Calculated properties

Crystal	Symmetry	Functional	Result
Ta$_{2}$Ir$_{5}$RuGe$_{4}$	I4/mmm, No. 139	HISS	unit cell volume (24 atoms) 342.6 Å³
CuSn$_{2}$	Fm-3m, No. 225	r2SCAN+rVV10	unit cell volume (Z = 4) 261.3 Å³; volume per atom 21.78 Å³
BaSrGeAs$_{2}$	P2$_{1}$, No. 4	PBEsol+D3(BJ)	unit cell volume (20 atoms) 549.7 Å³
MgPb$_{2}$S$_{2}$Se	Immm, No. 71	DFT-PBEsol	cell volume (Z = 2) 285.8 Å³; volume per atom 23.82 Å³
Ti$_{2}$WAl$_{5}$	Pmm2, No. 25	r2SCAN+rVV10	unit cell volume (Z = 1) 123.3 Å³
Au$_{4}$Ti$_{5}$N$_{4}$	R-3m, No. 166	DFT (r2SCAN)	unit-cell volume (hexagonal axes) 490.6 Å³; number of atoms in the cell 39
K$_{2}$WO$_{4}$	C2/m, No. 12	DFT (r2SCAN)	cell volume 511.3 Å³; number of formula units Z 4; volume per atom 18.26 Å³
ZnTeO4	F-43m	DFT-PBE	unit cell volume (Z = 4) 669.0 Å³
Nb$_{7}$Sn	I4/mmm, No. 139	MACE-MPA-0 (machine-learned potential)	unit cell volume 296.5 Å³; number of atoms in the cell 16; volume per atom 18.53 Å³
Bi$_{4}$MgO$_{9}$	P2/c, No. 13	DFT (r2SCAN)	volume of the unit cell 398.2 Å³; number of formula units Z 2
Cr3Ir4	I4/mmm	DFT (r2SCAN)	conventional cell volume (14 atoms) 184.2 Å³
In$_{2}$Ga$_{2}$S$_{3}$Se	P3m1, No. 156	PET-MAD-S 1.6+D3(BJ) (machine-learned potential)	unit cell volume 196.3 Å³; number of atoms in the cell 8